First-principles data

NiAuSn2 (space group P-3m1)
functional: r2SCAN+rVV10
conventional cell volume: 77.03 Å³
number of atoms in the cell: 4

tetragonal C1 In2 N1 (space group P4/mmm)
functional: LDA
conventional cell volume (4 atoms): 50.69 Å³

tetragonal Fe3 Ga1 Ni4 (space group I4/mmm)
functional: SevenNet-l3i5 (machine-learned potential)
conventional cell volume (16 atoms): 181.6 Å³
volume per atom: 11.35 Å³

tetragonal manganese(II) oxide (space group P4_2/mmc)
functional: PBEsol
remark: not the ground state
conventional cell volume (4 atoms): 43.09 Å³

cubic Cu3 Ir4 O12 (space group Im-3)
functional: r2SCAN
conventional cell volume: 400.5 Å³
number of formula units Z: 2

orthorhombic Co4 Ru1 Si5 (space group Cmmm)
functional: PBEsol
conventional cell volume: 217.5 Å³
number of atoms in the cell: 20

hexagonal Au1 Ca1 Sb1 (space group P6_3/mmc)
functional: r2SCAN+rVV10
conventional cell volume: 150.7 Å³
number of formula units Z: 2

AlB2-type VB2 (space group P6/mmm)
functional: PBE
conventional cell volume (3 atoms): 23.53 Å³

hexagonal Ca5 Mg1 (space group P-6m2)
functional: MEAM (force field)
conventional cell volume (6 atoms): 237.6 Å³
volume per atom: 39.60 Å³

orthorhombic Al4 As5 Ga1 (space group Cmc2_1)
functional: r2SCAN+rVV10
conventional cell volume (40 atoms): 907.2 Å³

cubic Cr16 Ti3 V5 (space group P-43m)
functional: r2SCAN
conventional cell volume: 301.9 Å³
number of formula units Z: 1

Pb3SnTi2O9 (space group P4mm)
functional: r2SCAN
remark: doubtful: it relaxed to a cell whose proportions differ from the given one's by over 8%
conventional cell volume: 202.7 Å³
number of atoms in the cell: 15
volume per atom: 13.51 Å³